{"compound": "Cu₂S₃Si", "space_group": "Cmc2₁", "system": "Cuᵢ migration, ion charge: 1, path: the easiest", "method": "r2SCAN on a learned potential's paths", "activation barrier for hopping [eV]": 0.11}
{"compound": "Mo2Ru5SiB2", "space_group": "P4/mbm", "method": "DFT (r2SCAN)", "N(EF) [per eV per atom]": 0.50}
{"compound": "Cu₂GdGe₂", "space_group": "I4/mmm", "method": "PBEsol+SOC", "calculated band gap [eV]": 0.00}
{"compound": "C₃Ge₁₃", "space_group": "R3m", "method": "PET-MAD-S 1.6 (machine-learned potential)", "shear modulus (VRH average) [GPa]": 50.65, "Young's modulus E in the Hill approximation [GPa]": 127.2, "elastic constant C11 [GPa]": 151.9, "elastic constant C12 [GPa]": 43.00, "elastic constant C13 [GPa]": 50.62, "elastic constant C33 [GPa]": 196.2}